Q: What does r2SCAN meta-GGA give for Cu₂HfGa in Fm3̄m?
A: The unit-cell volume is 231.5 Å³ and the number of formula units Z is 4.